Calculated properties

Crystal	Space group	Case	Method	Result
LaHg₂I₃	Cmcm, #63	-	r2SCAN+rVV10	mean in-plane effective mass of holes mh* 0.19 m₀
Ta₂Be	I4/mcm, #140	-	PBEsol	cell volume per atom 14 Å^3/atom
BaGa₂Se₂S₂	Cccm, #66	temperature: 300	Boltzmann equation in PET-MAD, on a structure that the potential relaxed and DFT didn't	isotropic average of the lattice thermal conductivity κl at 300 K from MLP-based BTE calculations 2.72 W m-1 K-1; lattice thermal conductivity along the most conductive direction at 300 K from the Boltzmann transport equation with a machine-learned potential 4.63 W m-1 K-1; LTC in the most thermally resistive direction at 300 K from the phonon Boltzmann equation with MLIP force constants 1.63 W m-1 K-1; anisotropy factor κ_lat(max)/κ_lat(min) at T = 300 K from the BTE with MLIP force constants 2.85; mean phonon thermal conductivity κph at 300 K for isotopically pure material (Boltzmann transport, machine-learned force field) 2.76 W m-1 K-1; mode-averaged relative phonon linewidth ⟨Γ/ω⟩ (MLFF + BTE, 300 K) 1.8 %
SeO2	Cccm	-	r2SCAN+rVV10	shear elastic modulus 8 GPa; Young's modulus 21 GPa
AlBAs₂	P-4m2, #115	(001) biaxial strain, ε = +2%	PBE+D3(BJ)	directionally averaged hole effective mass (harmonic mean) 0.219 m₀; elastic strain energy 7.240 meV atom⁻¹; mean in-plane stress σ∥ (positive = tensile) 3.104 GPa
Rh₄Ge₄As₂S₇	Cmc2₁, #36	-	PBEsol	E_form -0.6 eV per atom
AgBrF₄	C2/m, #12	-	r2SCAN+rVV10	shear elastic modulus 8.3 GPa; Young's modulus 23.1 GPa
AuTlPb	F-43m	-	linear response in PBEsol	electron-phonon mass enhancement parameter λ 0.70
Y₂AlSi₃	Imm2, #44	-	r2SCAN	net magnetization 0.0 Bohr magnetons per atom
NaMgPd2	P4/mmm	-	r2SCAN	ρ 6.35 g/cm3; formation energy with respect to competing phases 39 meV atom⁻¹; cohesion energy 3.15 eV per atom; DOS(EF) 0.22 per eV per atom
La₂NiZn₅	Amm2, #38	-	PBE	ρ 7.03 g/cm3; cohesion energy 2.69 eV per atom; DOS(EF) 0.56 per eV per atom
Cs₂PbHgF₆	Fm-3m, #225	-	r2SCANh	E_form -2.5 eV per atom
TiGeSi₂O₈	Imm2, #44	at the lattice parameters of SnGeSi₂O₈	r2SCAN	calculated band gap 2.1 eV
Th2IrGe4	Amm2	-	r2SCAN	ρ 10.37 g/cm3; cohesion energy 5.66 eV per atom; DOS(EF) 0.34 per eV per atom
Si₂GeSn	Pmm2, #25	(001) biaxial strain, ε = +2.25%	PBEsol	bulk modulus K 62 GPa
CoSbS	P213	gap: own, wavelength: 589, thickness: 500	r2SCAN with independent particles and r2SCAN's gap, at long wavelengths	n(0) (IPA) 4.54; zero-frequency birefringence at the independent-particle level 0.000
Sr₃MgAl₈	P4/mmm, #123	-	r2SCAN	net magnetization 0.0 Bohr magnetons per atom
Y₃Bi₅O₁₂	I-43m, #217	-	r2SCAN	E_form -2.3 eV per atom
CuRhAl2	P4/mmm	-	MACE-MPA-0 (machine-learned potential)	bulk modulus K 171 GPa
CaNi3P2	P-3m1	-	r2SCAN	net magnetization 0.0 Bohr magnetons per atom
RbCoGe₂O₆	P-31m, #162	-	r2SCAN+rVV10	cell volume per atom 12 Å^3/atom
CaGe₂O₅	Pbam, #55	-	r2SCAN	E_form -2.3 eV per atom
Li2HgBr4	Pc	-	PBEsol	ρ 4.45 g/cm3
WMoC	P3m1, #156	-	PBEsol	density of states N(E) averaged over approximately EF ± 0.2 eV 0.462 states/eV per atom; ⟨vF⟩ 6.603 10⁵ m/s; Hill-averaged shear modulus GH 163.8 GPa; Hill Young's modulus EH 418.7 GPa; elastic stiffness c11 532.0 GPa; elastic stiffness c12 154.3 GPa